{"compound": "orthorhombic LaPdAl", "space_group": "Pnma", "method": "DFT-r2SCAN", "quadrupole coupling size (Pd) [MHz]": 267, "highest NQR line (Pd) [MHz]": 80.1, "field gradient Vzz (Al) [×10²¹ V/m²]": -1.39, "field gradient's asymmetry (Al)": 0.44, "quadrupole coupling size (Al) [MHz]": 4.92, "highest NQR line (Al) [MHz]": 1.43}
{"compound": "tetragonal ZrTi4Zn", "space_group": "P4/mmm", "method": "DFT-r2SCAN", "quadrupole coupling size (Zn) [MHz]": 5.09, "highest NQR line (Zn) [MHz]": 1.53}